Calculated properties

intermetallic Hf6RuAl2 [P-62m] by r2SCAN meta-GGA → K0 125 GPa
KScNpCl6 (potassium scandium neptunium chloride) [C2/c] by r2SCAN+U → magnetization 0.21 T
Y4C7 (yttrium carbide) [P21/c], B in an interstitial position by r2SCAN meta-GGA → binding energy of an extra boron atom to the host lattice -0.35 eV, volume change on inserting one B atom 3.5 Å³, B-induced change in net cell magnetic moment (one atom added) 0.00 μ_B
Sr6SeS5 [C2/m], S vacancy, site 4g at 0 0.33 0 by r2SCAN+rVV10 with HSE06 band edges (remark: further charges may be stable) → unpaired electron number in the q = +2 state 0.00, unpaired electron number in the q = +1 state 1, unpaired electron number in the q = 0 state 0.00
La2Ni2AsP [P-6m2] by DFT-LDA → formation enthalpy -1.2 eV per atom
Cd3HgSe2Te2 [Amm2] by PET-OMat-S (machine-learned potential) → K0 39 GPa
HfTiIn2 [P4/mmm] by r2SCAN meta-GGA → hafnium 5d density of states at the Fermi energy per eV per hafnium atom 0.76, titanium 3d density of states at the Fermi energy per eV per titanium atom 0.84, indium 5s density of states at the Fermi energy per eV per indium atom 0.013, indium 5p density of states at the Fermi energy per eV per indium atom 0.14
CdBeSSe [P3m1] by PET-OMat-S (machine-learned potential) → lowest q = 0 optical phonon frequency ν_opt (minus sign if imaginary) 21.21 cm⁻¹
Pd4Au3Bi2 [C2/m] by r2SCAN meta-GGA → electronic DOS at the Fermi energy 0.40 per eV per atom
intermetallic TaPtCuZn [F-43m] by r2SCAN meta-GGA → optical dielectric constant (real part, 633 nm) 10, imaginary dielectric function ε2(633 nm) 25
Al2Se5 [I4/m] by r2SCAN+rVV10 → VB1–VB2 splitting 0.13 eV
amorphous Si-Al-Zr-B-O-N (cation ratio Si:Al:Zr:B = 57:24:10:9, N/(N+O) = 0.16) by r2SCAN+rVV10 (remark: a learned potential made the glass) → cv (harmonic, 500 K) 0.902 J g⁻¹ K⁻¹, cv (harmonic, 600 K) 0.959 J g⁻¹ K⁻¹
SrHf(PO4)2 [C2/m] by r2SCAN meta-GGA → closest P–O contact distance 1.50 Å, closest Hf–O contact distance 2.02 Å, closest Sr–O contact distance 2.60 Å
Ba2P2S6 [P21/c] by r2SCAN+rVV10 → closest P–S contact distance 2.02 Å, closest Ba–S contact distance 3.22 Å
Mg2ScZrAu2Ag2 [P-4m2] by DFT (PBEsol) → lowest q = 0 optical phonon frequency ν_opt (minus sign if imaginary) 37.77 cm⁻¹, e-ph resistivity at room temperature (I ∥ ab) 29.41 μΩ·cm, phonon-limited electrical resistivity ρc at room temperature 25.59 μΩ·cm, EPC constant λ 0.512, electron mean free path (EMFP) at room temperature 4.812 nm
film of tetragonal Ni2B(101) on cubic BaO(100) by r2SCAN+rVV10 → minimum interfacial distance 1.95 Å, interfacial dipole 3.04 eV
AgMg2InTe4 (silver magnesium indium telluride) [I-42m], (001)-oriented surface, half a plane of Mg termination above 2 Te, from the bulk band edges by r2SCAN+rVV10 → surface EA 4.8 eV
GaAl7N8 [Cm], Mg on Al's site, site 2a at 0.09 0 0.67 by r2SCAN with HSE06 band edges (remark: further charges may be stable) → (0/1-) defect level above the top of the valence band 1.03 eV, (0/1-) defect level below the bottom of the conduction band 4.20 eV
intermetallic Ba2NiIrGa6 [R-3m] by r2SCAN meta-GGA → bulk resistivity times mean free path along the axis where the product is largest 35.0 ×10⁻¹⁶ Ω m²
MgAgCl3 (magnesium silver chloride) [P-31m], (11-20) in-plane biaxial strain of +1.2% by HSEsol → calculated Eg (direct) 4.511 eV
C14H18Br2HgN2 [P-1] by r2SCAN+rVV10 → VB1–VB2 splitting 0.00 eV
Ca3Ta2N4 (calcium tantalum nitride) [P-3m1] by DFT (PBEsol) → shear elastic modulus 39 GPa, E-modulus 107 GPa
Sr6MnN5 (strontium manganese nitride) [P63/mcm], absolute temperature 600 K by r2SCAN meta-GGA → phonon thermal conductivity in the a direction inside one 100 nm grain 1.2 W/(m K), κL ∥ b (within one 100 nm grain) 1.2 W/(m K), single-grain lattice thermal conductivity κl (c axis, 100 nm grain) 1.3 W/(m K)
Ca4Au2SbP [P2/m] by r2SCAN meta-GGA → ρ 6.023 g/cm³, average nearest-neighbour interatomic distance 3.140 Å, lattice constant a 5.156 Å, cell parameter along the b axis 5.156 Å, c-axis lattice parameter 7.331 Å, β (conventional cell) 90.02 degrees
Ru(0001) on an AlF3(10−10) (rhombohedral trifluoride type) substrate by r2SCAN+rVV10 with HSE06 band edges → n-type Schottky barrier 2.68 eV
Mg7NiO8 (magnesium nickel oxide) [P4/mmm], Mg vacancy hopping, ion charge: 2, path: the easiest by r2SCAN+U on a learned potential's paths → diffusion energy barrier 2.15 eV
Dy5C2Br9 [P21/c] by HSE06 hybrid DFT (remark: 4f levels left out) → calculated energy gap 1.3 eV
Ca3BiN (calcium bismuth nitride) [P63/mmc] by r2SCAN+rVV10 → bulk-to-shear modulus ratio 1.83, longitudinal sound velocity 3.95 km/s, shear wave velocity 2.22 km/s, Debye sound velocity vD 2.47 km/s, Debye temperature TD 253 K, minimum lattice thermal conductivity 0.55 W/(m K)
PdSiF6 [R-3], at 300 K by r2SCAN meta-GGA → phonon thermal conductivity in the a direction inside one 100 nm grain 4.5 W/(m K), κL ∥ b (within one 100 nm grain) 4.5 W/(m K), single-grain lattice thermal conductivity κl (c axis, 100 nm grain) 5.5 W/(m K)
Ba2Ca(HPO4)2(H2PO4)2 [P21/c] by r2SCAN meta-GGA → convex hull distance ΔE_hull 0.0 meV atom⁻¹, cohesive energy 5.07 eV per atom, ρ 3.41 g/cm³
intermetallic VCu2 [I4/mmm] by r2SCAN meta-GGA → bulk resistivity times mean free path along the axis where the product is largest 9.89 ×10⁻¹⁶ Ω m²
2H-molybdenum disulfide, Ta-on-Mo substitution next to a C-on-S substitution by HSE06 hybrid DFT → μ_spin(q = -1) 0 μ_B, μ_spin(q = -2) 1 μ_B